V6O13 (hexavanadium tridecaoxide) (space group No. 8) was studied in r2SCAN+U, where its calculated whole band gap of the insulating spin equals 2.75 eV.

Within r2SCAN+rVV10, BaNiNpSe3 (space group No. 63) is found to have a calculated whole band gap of the insulating spin of 1.19 eV.

Rb3Np2ZrSe6 (space group C2/m) was studied in r2SCAN+rVV10, where its calculated whole band gap of the insulating spin equals 2.43 eV.

Within r2SCAN, Li4MnSc3S8 (space group No. 166) is found to have a calculated whole band gap of the insulating spin of 1.79 eV.

Within r2SCAN+rVV10, Cs2CuBrCl3 (space group No. 107) is found to have a calculated whole band gap of the insulating spin of 3.98 eV.

EuRhH5 (space group No. 19) was studied in r2SCAN, where its calculated whole band gap of the insulating spin equals 2.42 eV.